Calculations on Pb₃Cd₂O₈ in No. 12 with r2SCAN shifted to the HSE06 gap yield a refractive index at long wavelengths of 2.20, an electronic permittivity of 4.84, a refractive index at 589 nm of 2.45, a birefringence at long wavelengths of 0.042, a birefringence at 589 nm of 0.087 and an onset of direct absorption at 1 per μm of 1.97 eV.